DFT results

Compound & Space group & System & Theory & Remark & Result \\
\hline
glassy Si0.6Al0.32Zr0.08O0.72N0.75 & - & - & r2SCAN+rVV10 & a learned potential made the glass & density 3.195 g cm⁻³; Young's modulus E 178.266 GPa; mean cationic coordination number ⟨CN⟩ 4.238; average bond distance 1.801 angstrom; energy of formation from the elements -2.067 eV per atom \\
In1 La2 Pt4 Sn1 & No. 164 & - & r2SCAN & - & energy width ΔE of the hyperbolic window 0.00 eV; absorptive part ε_2 of the interband dielectric function averaged from 800 to 2500 nm 31 \\
Ge2 Mg1 O5 & No. 63 & - & MACE-MPA-0 (machine-learned potential) & - & ΔH_f -2.04 eV per atom \\
Fe3 Mo1 Si2 & No. 123 & -0.8% axial strain in the [001] direction & MACE-MPA-0 (machine-learned potential) & - & lowest optical phonon frequency at Γ (imaginary shown as negative) 99.63 cm^-1 \\
Ag1 Al1 La1 Sr1 & No. 216 & - & r2SCAN & doubtful & orientationally averaged ρλ figure of merit 16.06 10⁻¹⁶ Ω m² \\
Ag3 Rb1 S2 & No. 12 & electrons & HSE06 + SOC & - & S (600 K, doping 1e+18 cm⁻³) -421 μV K⁻¹; S (600 K, doping 1e+19 cm⁻³) -230 μV K⁻¹; S (600 K, doping 1e+20 cm⁻³) -84 μV K⁻¹ \\
glassy SiO2-Li2O-Al2O3 (21.3 mol% Li2O and 12 mol% Al2O3, balance SiO2) & - & - & r2SCAN with HSE06's shift & a learned potential made the glass & calculated Tauc band gap 6.778 eV; n at 633 nm 1.542 \\
Au6 Sc1 Zr2 & No. 12 & (100) face, t_film = 4.3 Å & PBEsol & - & density of states N(E) averaged over approximately E_F ± 0.2 eV 0.789 states/eV per atom \\
Ir1 La6 N1 Rh2 & No. 146 & - & r2SCAN & - & number of 5d electrons per lanthanum atom in filled states 1.9; centre of gravity of the occupied La 5d states with respect to the Fermi energy -2.13 eV; number of 4f electrons per lanthanum atom in filled states 0.2; centre of gravity of the occupied La 4f states with respect to the Fermi energy -2.14 eV; number of 4d electrons per rhodium atom in filled states 8.3; centre of gravity of the occupied Rh 4d states with respect to the Fermi energy -2.62 eV \\
Imma MgB7(001) on P-3m1 TiS2(0001) & - & - & r2SCAN+rVV10 with HSE06 band edges & - & valence band offset of MgB7 with respect to TiS2 -0.93 eV; conduction band offset of MgB7 with respect to TiS2 0.60 eV \\
Au1 Sn1 Y1 & No. 186 & - & LDA & - & ΔH_f -0.96 eV per atom \\
Al3 C1 Ta5 & No. 193 & - & r2SCAN & - & ρλ along the worst axis 36.0 ×10⁻¹⁶ Ω m² \\
Au2 Pt1 & No. 63 & - & PET-OMAD-S (machine-learned potential) & - & ΔH_f 0.07 eV per atom \\
Dy1 Rb1 S2 & No. 166 & Dy_Rb center & r2SCAN+rVV10 with HSE06 band edges & further charges may be stable & non-4f unpaired-electron count for net charge +2 0.00; non-4f unpaired-electron count for net charge +1 1 \\
Sc5Ir3 & P-1 & Hf substituting for Sc (site 2 of 3), 1 in 20 & HSE06 & - & substitution energy E_sub 0.21 eV \\
Al1 O5 Sc1 Sr2 & No. 36 & - & r2SCAN & - & ΔE_hull 78 meV/atom; E_coh per atom 6.15 eV per atom; density 4.48 g cm⁻³ \\
Ag2MgInF7 weberite & - & electrons & HSE06 + SOC & - & S (300 K, doping 1e+18 cm⁻³) -411 μV K⁻¹; S (300 K, doping 1e+19 cm⁻³) -220 μV K⁻¹; S (300 K, doping 1e+20 cm⁻³) -72 μV K⁻¹ \\
Cs2 Ni1 S4 Ta1 & No. 70 & - & r2SCAN+rVV10 shifted to the HSE06 gap & - & refractive index n along [100] at λ = 589 nm 2.32; refractive index for 589 nm light polarised parallel to the b-axis 2.08; refractive index n_c at 589 nm 2.04 \\
Gd1 Mg2 & No. 227 & (100) face, terminated by a half-occupied layer of Mg over Gd & r2SCAN & - & direction-averaged surface stress (tensile positive) 0.4 N/m \\
Ca5Nb4O15 & P-3m1 & holes & r2SCAN + SOC & - & maximum PF/τ at room temperature 14 ×10¹⁰ W/(m K² s); maximum PF/τ at 600 K 27 ×10¹⁰ W/(m K² s); maximum PF/τ at 900 K 32 ×10¹⁰ W/(m K² s) \\
La2 Sn1 Zn1 & No. 25 & - & r2SCAN & doubtful: two programs disagree under PBEsol & volume 28.9 Å3/atom \\
B1 Fe2 Ga1 O5 & No. 55 & - & r2SCAN+U & - & width of the fully spin-polarized energy window below the VBM 0.28 eV; CBM offset between the two spin channels 0.13 eV \\
Ga2 La5 Ru1 & No. 55 & - & r2SCAN & - & energy width ΔE of the hyperbolic window 0.00 eV; absorptive part ε_2 of the interband dielectric function averaged from 800 to 2500 nm 42 \\
Mo1 V3 & No. 225 & - & r2SCAN & - & density 7.42 g cm⁻³; decomposition energy (negative if stable) 14 meV/atom; E_coh per atom 4.98 eV per atom; density of states at the Fermi energy 1.31 per eV per atom \\